Computed values

r2SCAN+rVV10 predicts that TiN(001) on rock salt-type CaO(001) (remark: this method failed a lab check: a work of adhesion's change between two substrates) has a work of separation W_sep of 0.63 J/m², a work of adhesion (capped at twice the metal surface energy) of 0.63 J/m² and a Young–Dupré contact angle of 130 deg.

r2SCAN+rVV10 predicts that AgPtSb6 in C2/m, No. 12 has a (ρλ)_max (worst transport axis) of 30.5 ×10⁻¹⁶ Ω m².

r2SCAN shifted to the HSE06 gap predicts that BiO6ScTe in P-31c, No. 163 has a photon energy at which the direct absorption coefficient reaches 1 μm⁻¹ of 3.69 eV, a theoretical onset energy in excess of the band gap Eg of 0.22 eV, a photon energy at which the direct absorption coefficient reaches 10 μm⁻¹ of 4.30 eV, a direct contribution to the absorption coefficient at 589 nm of 0.00 per μm and a limiting efficiency of a 0.5-micrometre-thick solar cell based on the direct absorption spectrum of 0.8 %.

r2SCAN predicts that Ba2PtCu in R3m has an electrical resistivity along the a axis at 300 K of 33 μΩ·cm and a c-axis resistivity at 300 K of 39 μΩ·cm.

r2SCAN gives FeLa2Si2 in C2/m, No. 12 a principal EFG component Vzz at the Fe site of -1.94 ×10²¹ V/m² and an asymmetry parameter of the electric field gradient at Fe of 0.80.

r2SCAN+rVV10 gives W(110) [Im-3m] on a rhombohedral RbTmO2(0001) substrate a closest atomic contact across the interface of 3.74 Å and an interface dipole of 3.47 eV.

LDA gives AgCu2Ir in P4/mmm, No. 123 (P = 2.5 GPa) a cell volume per atom of 12.9 Å3/atom.

r2SCAN with HSE06 band edges gives crystalline Ta3V/Al2O3, with 7 interfacial O atoms per nm² (remark: a learned potential made the glass; doubtful) a p-type Schottky barrier height of 3.922 eV.

PET-OMat-S (machine-learned potential) predicts that AsMo3P2 in P-6m2, No. 187 has a lowest zone-center optical phonon frequency (negative if imaginary) of 144.7 cm^-1.

r2SCAN predicts that AgAl3As2Se2 in P-4m2, No. 115 (at T = 300 K) has a frequency below which phonons contribute 50% of κL of 81 cm^-1 and a frequency below which phonons contribute 90% of κL of 334 cm^-1.

r2SCAN gives ordered Al0.4In0.2Ga0.4As in Cm, No. 8 (remark: without LO-TO splitting) a highest phonon wavenumber at q = 0 (without LO–TO splitting) of 361 cm^-1.

r2SCAN gives Ag2Au2Sb in P4/mbm, No. 127 an unscreened Drude plasma energy of 7.02 eV, a smallest eigenvalue of the unscreened plasma frequency tensor of 6.67 eV, a first (lowest) plasmon energy of 10.11 eV, a −ε1/ε2 at 633 nm of 1.0, a solar-weighted absorptance of an optically thick sample of 23 % and a visible light transmittance of a 10 nm film of 24 %.

r2SCAN+rVV10 with HSE06 band edges predicts that a N-on-S substitution (NS) in ordered CuGaTe1.5S0.5 in C2, No. 5 has an ε(0/−) − Ev of 0.04 eV and an Ec − ε(0/−) of 1.44 eV.

r2SCAN with spin–orbit coupling predicts that AuCaScSe3 in P2_1/m, No. 11 (remark: The undoped crystal's own electrons and holes change the coefficient by 10 μV/K or more up to 10¹⁹ per cm³ at 300 K, up to 10²⁰ at 600 K and up to 10²⁰ at 900 K, and the second set's often at heavier doping and lower temperature too. Those values hang on the gap, and on giving electrons and holes the same relaxation time. r2SCAN usually makes a gap too narrow. HSE06 gives these bands a gap of 0.18 eV) has a largest principal value of the undoped σ/τ tensor at 300 K of 3.4 ×10¹⁸ per Ω m s, a largest principal value of the undoped σ/τ tensor at 600 K of 8.8 ×10¹⁸ per Ω m s, a largest principal value of the undoped σ/τ tensor at 900 K of 14 ×10¹⁸ per Ω m s, an intrinsic conductivity per relaxation time σ/τ at 300 K along the second most conductive axis of 2.2 ×10¹⁸ per Ω m s, an intrinsic conductivity per relaxation time σ/τ at 600 K along the second most conductive axis of 6.0 ×10¹⁸ per Ω m s and an intrinsic conductivity per relaxation time σ/τ at 900 K along the second most conductive axis of 9.8 ×10¹⁸ per Ω m s.

r2SCAN gives CaO ((111)-plane biaxial strain: -3%) a lowest zone-center optical phonon frequency (negative if imaginary) of 318.5 cm^-1.

HSE06 predicts that BaS4Sn3 in Cmcm, No. 63 has a theoretical electronic band gap of 0.55 eV.

r2SCAN predicts that Ir4Y3Zr in P4/mmm, No. 123 has a principal EFG component Vzz at the Zr site of 0.84 ×10²¹ V/m², an asymmetry parameter of the electric field gradient at Zr of 0.00, an absolute value of the nuclear quadrupole coupling constant of zirconium of 3.58 MHz and a frequency of the uppermost Zr NQR line of 1.08 MHz.

r2SCAN predicts that Sr4Nb3O10 in I4/mmm has a closest Nb–O contact distance of 2.00 Å and a closest Sr–O contact distance of 2.42 Å.

r2SCAN gives BaGaNi in P2_1/c, No. 14 a N(EF) of 0.66 per eV per atom.

r2SCAN+U gives monoclinic FeLi2O4Si in P2_1/c, No. 14 a root-mean-square displacement of Li along one axis at 0 K of 0.079 Å, a root-mean-square displacement of Fe along one axis at 0 K of 0.046 Å, a root-mean-square displacement of Si along one axis at 0 K of 0.042 Å and a root-mean-square displacement of O along one axis at 0 K of 0.056 Å.

r2SCAN predicts that Au3Mg2Sc2 in R-3m, No. 166 has a bulk modulus B of 78 GPa.

r2SCAN+rVV10 gives Cs2GdScSe4 in P-3m1, No. 164 a convex hull distance ΔE_hull of 13 meV per atom, a cohesive energy Ec of 4.54 eV per atom and a theoretical density of 5.32 g cm⁻³.

r2SCAN predicts that Sc4Se3Sn in I4/mmm, No. 139 has a free-carrier plasma frequency of 4.08 eV, a Fermi velocity vF (rms) of 5.64 ×10⁵ m/s, a ρ0 × λ of 17.0 ×10⁻¹⁶ Ω m², a minimum unscreened plasma frequency of 3.95 eV, a maximum plasma frequency of 4.15 eV and a resistivity–mean free path product along the best axis of 16.8 ×10⁻¹⁶ Ω m².

AMSET without the carriers' screening of phonons (r2SCAN's bands fitted to HSE06's, with spin-orbit coupling) gives 1T-GeI2 an AMSET-predicted Seebeck coefficient α at 900 K for 10¹⁹ cm⁻³ electron doping of -366 μV K⁻¹, an electron drift mobility along the second-best axis at T = 900 K from AMSET of 10 cm2/V·s and a 1/τ_POP (electrons, pure crystal, 900 K) of 494.8 per ps.

r2SCAN predicts that GeInSr in P6_3/mmc, No. 194 has a Ge 4p orbital occupancy per atom of 3.4 and an EF-referenced center of mass of the occupied Ge 4p partial DOS of -2.60 eV.

PBEsol predicts that pyrochlore Ge2In2O7 (remark: without LO-TO splitting) has a highest phonon wavenumber at q = 0 (without LO–TO splitting) of 785 cm^-1.

r2SCAN predicts that ordered AlP0.5Sb0.5 in C2/m, No. 12 has a lowest zone-center optical phonon frequency (negative if imaginary) of 112.0 cm^-1.

r2SCAN gives AuZn5 in P-62m, No. 189 (remark: without LO-TO splitting) a highest phonon wavenumber at q = 0 (without LO–TO splitting) of 205 cm^-1.

r2SCAN gives the B4Mn (010) surface in Pnnm, No. 58 (B termination above B and Mn) a scalar surface stress ½ Tr f (positive if tensile) of 5.3 N/m.

r2SCAN+rVV10 gives orthorhombic MoO3(100) on a trigonal Mg3Sb2(0001) substrate a work of separation W_sep of 1.16 J/m² and a closest atomic contact across the interface of 1.95 Å.

r2SCAN predicts that CsO8W2Y in P-3m1, No. 164 has an enthalpy of formation of -2.74 eV per atom.

r2SCAN+rVV10 gives I6ScY in C2, No. 5 a hole density-of-states effective mass of 2.0 m_0, an effective density of states at the valence band edge at 300 K of 6.8e+19 cm^-3 and an energy separation ΔE to the next valence band of 0.00 eV.